Simulation summary

[DFT-r2SCAN] W7V5 (C2/m): total DOS at the Fermi energy calculated with SOC = 0.61 per eV per atom, cohesive energy per atom with spin-orbit coupling (SOC) = 6.43 eV per atom
[r2SCAN+rVV10] Al3Ir4Fe (P4/mmm): ΔH_f = -0.80 eV per atom